Simulation summary

Q: What does r²SCAN+U give for P2-type sodium cobalt oxide?
A: The electron band mass is 1.30 m0.

Task: estimate the DFT (PBEsol) result for the (111) face of ScMoBC (Cmcm).
Answer: E_vac − E_F 4.03 eV

Q: What does r2SCAN meta-GGA give for Pr2OSe2 (P21/c)?
A: The shear modulus G is 35.2 GPa, the Young's modulus E is 91.6 GPa, the negative ratio of transverse to axial strain is 0.30, the density ρ is 6.29 g cm⁻³, the bulk modulus −V(∂P/∂V) is 76.5 GPa and the universal anisotropy index A^U is 0.28.

Q: What does r²SCAN with HSE06 band edges give for F_O in BaAg₂O₂ (I4₁/amd)?
A: The unpaired-electron count n_unp at a net charge of +1 is 0.00, the unpaired-electron count n_unp at a net charge of 0 is 1 and the unpaired-electron count n_unp at a net charge of -1 is 0.00.

Q: What does r2SCAN meta-GGA give for ScTiGe₄ (Amm2)?
A: The elastic modulus c11 is 218 GPa, the elastic modulus c12 is 74.4 GPa, the elastic modulus c13 is 54.8 GPa, the elastic modulus c22 is 183 GPa, the elastic modulus c23 is 59.9 GPa and the elastic modulus c33 is 134 GPa.

Task: estimate the HSE06 hybrid DFT result for the (Ta_W + V_S) complex in 2H-tungsten disulfide (P6₃/mmc) (remark: shallow levels aren't counted).
Answer: stable charge state for all Fermi levels in the gap -1 e

Q: What does r²SCAN+rVV10 give for RaFe₂Se₄ (I4/m) (evaluated at temperature T = 300 K)?
A: The κ_L,a is 0.78 W/m·K, the κ_ph ∥ b is 0.78 W/m·K and the c-axis lattice thermal conductivity is 2.4 W/m·K.

Task: estimate the HSE06 hybrid DFT result for ZnInPSe (R3m).
Answer: theoretical energy gap 1.72 eV